First-principles data

amorphous La2O3, H on O's site, mean over sites, Fermi level at the valence band's top, against H2 molecules and O2 molecules by HSE06 (remark: this method failed its lab check; a learned potential made the glass; the carrier often lies away from the defect) => formation energy of the -1 charge state 9.15 eV
NaH, Schottky pair, rock-salt by HSE06 => formation energy in the dilute limit (unbound, fully charged defects) 1.85 eV
amorphous Si–O (33.3 at.% Si and 66.7 at.% O), aluminum incorporated on the silicon site, site-averaged, E_F at VBM, μ from fcc Al and elemental Si by r²SCAN (remark: the same calculation in HSE06 failed its lab check; a learned potential made the glass) => formation energy of the 0 charge state 2.44 eV, formation energy of the -1 charge state 3.59 eV
amorphous HfO2, Lu on Hf's site, mean over sites, Fermi level at the valence band's top, against hcp Lu and hcp Hf by r²SCAN (remark: the same calculation in HSE06 failed its lab check; a learned potential made the glass) => formation energy of the 0 charge state 2.37 eV, formation energy of the -1 charge state 2.67 eV
strontium telluride, Schottky pair of positive- and negative-ion vacancies, rock-salt by r²SCAN (remark: not checked against measurements) => formation energy in the dilute limit (unbound, fully charged defects) 4.80 eV
amorphous Sn–O (33.3 at.% Sn and 66.7 at.% O), phosphorus incorporated on the tin site, average over sites, Fermi level at the valence-band edge, elemental reservoirs: black phosphorus and grey tin by r²SCAN (remark: the same calculation in HSE06 failed its lab check; a learned potential made the glass) => formation energy of the +1 charge state -2.65 eV
amorphous La–Hf–O (18.2 at.% La, 18.2 at.% Hf and 63.6 at.% O), hydrogen in an interstitial position, avg. over sites, E_F = 0 at the VBM, H2 molecule reference by r²SCAN (remark: the same calculation in HSE06 failed its lab check; a learned potential made the glass) => formation energy of the +1 charge state -2.36 eV, formation energy of the 0 charge state 1.43 eV, formation energy of the -1 charge state 3.26 eV